{"formula": "zincblende zinc(II) oxide", "case": "under uniaxial strain of +1% in the [001] direction", "xc": "PBEsol", "polycrystalline transverse sound velocity [km/s]": 2.607, "Debye characteristic temperature from elastic data [K]": 384.9, "measured": "unstrained ZnO (ZnO structure, P63mc): transverse speed of sound = 2.8 km/s (polycrystal); unstrained ZnO (wurtzite, P63mc): Debye temperature = 415.8 K (single crystal, 293 K, from elastic constants, ultrasonic pulse)"}
{"formula": "CsK3F4", "sg": "Pm-3m", "xc": "PET-OMAD-S (machine-learned potential)", "polycrystalline transverse sound velocity [km/s]": 2.111, "Debye characteristic temperature from elastic data [K]": 253.1}
{"formula": "zincblende zinc(II) selenide", "xc": "PBEsol", "polycrystalline transverse sound velocity [km/s]": 2.312, "Debye characteristic temperature from elastic data [K]": 273.4, "measured": "transverse speed of sound = 2.46 km/s, Debye temperature = 270 K (calorimetric, T to 0 limit, from fit to heat capacity data)"}
{"formula": "Zn2STe", "sg": "P-4m2", "case": "(001) in-plane biaxial strain of -1.5%", "xc": "PBEsol", "polycrystalline transverse sound velocity [km/s]": 2.297, "Debye characteristic temperature from elastic data [K]": 269.0}
{"formula": "face-centered cubic technetium", "xc": "PBEsol", "polycrystalline transverse sound velocity [km/s]": 3.576, "Debye characteristic temperature from elastic data [K]": 493.1, "measured": "Tc (A3, P63/mmc): Debye temperature = 411 K; Tc (hcp, P63/mmc): transverse speed of sound = 3270 m/s (polycrystal, 298 K)"}
{"formula": "MgZn3O4", "sg": "Cm", "xc": "PBEsol", "polycrystalline transverse sound velocity [km/s]": 2.884, "Debye characteristic temperature from elastic data [K]": 424.2}
{"formula": "B2AsN", "sg": "P-4m2", "xc": "PET-OMAD-S (machine-learned potential)", "polycrystalline transverse sound velocity [km/s]": 5.288, "Debye characteristic temperature from elastic data [K]": 822.4}
{"formula": "Mg4AgPd3Sb4", "sg": "P-43m", "xc": "PET-OMAD-S (machine-learned potential)", "polycrystalline transverse sound velocity [km/s]": 2.027, "Debye characteristic temperature from elastic data [K]": 245.7}